Computed values

Compound	Symmetry	Functional	Result
monoclinic Mg2Ge3	C2/m, No. 12	HSE06	unit cell volume 194.3 Å³; number of atoms in the cell 10
MoAl4	I4/m	r²SCAN+SOC	cell volume V (Z = 2) 150.8 Å³; volume per atom 15.08 Å³
tetragonal Ba2SrPBi	P4/mmm, No. 123	PBE	cell volume (5 atoms) 196.6 Å³
MoSi2-type Au2Al	I4/mmm, No. 139	LDA	unit cell volume 95.56 Å³; number of atoms in the cell 6
AlTaO4	I41/a	r2SCAN	conventional cell volume 229.7 Å³; number of formula units Z 4
monoclinic TiTaGeSi3	C2, No. 5	SevenNet-l3i5 (machine-learned potential)	cell volume V 178.6 Å³; number of atoms in the cell 12
cubic VCu3	Fm-3m, No. 225	PBEsol	volume of the conventional unit cell (Z = 4) 188.2 Å³
Ga4N2AsSb	P3m1	LDA	unit cell volume (Z = 1) 134.1 Å³; volume per atom 16.77 Å³
La2Zr2O7	C2/m	r2SCAN	unit-cell volume 400.6 Å³; number of formula units Z 2; volume per atom 18.21 Å³
rhombohedral As2Te2Se	R-3m, No. 166	rev-vdW-DF2	unit cell volume (hexagonal axes, 15 atoms) 400.1 Å³
monoclinic Ta3NbAs4	C2, No. 5	r2SCAN	unit-cell volume 278.9 Å³; number of formula units Z 2
trigonal Al3B5N8	P3m1, No. 156	PBE+D3(BJ)	volume of the unit cell 158.8 Å³; number of atoms in the cell 16; volume per atom 9.925 Å³